DFT results

We ran r²SCAN on AgNbO3 [R-3] and found that its total spin moment is 0.00 μB per formula unit. When LiCaCrF6 [P-31c] is calculated with HSE06 (remark: the magnetic order is undecided), the net magnetic moment is 3.00 μB per formula unit.